Computed values

CoPd5Ge3 (space group Amm2), double counting: fixed, bands: r2scan, kelvin: 600; r2SCAN+DMFT at 600 K with a fixed double counting; share of the density of states projected onto magnetic ions at the poorer gap edge in dynamical mean-field theory (0 if there is no gap or a wide band sets it): 0.00 %
Co3 Ni1 (space group Pm3̄n, no. 223), double counting: fixed, bands: pbesol, kelvin: 600; PBEsol+DMFT at 600 K with a fixed double counting; share of the density of states projected onto magnetic ions at the poorer gap edge in dynamical mean-field theory (0 if there is no gap or a wide band sets it): 0.00 %; DMFT lasting moment m averaged over the Co sites: 1.01 Bohr magnetons
C3 Cr4 Nb1 (space group R3̄m, no. 166), double counting: fixed, bands: pbesol, kelvin: 600; PBEsol+DMFT at 600 K with a fixed double counting; share of the density of states projected onto magnetic ions at the poorer gap edge in dynamical mean-field theory (0 if there is no gap or a wide band sets it): 0.00 %
Cr3Ir7 (space group Amm2), double counting: fixed, bands: pbesol, kelvin: 600; PBEsol+DMFT at 600 K with a fixed double counting; share of the density of states projected onto magnetic ions at the poorer gap edge in dynamical mean-field theory (0 if there is no gap or a wide band sets it): 0.00 %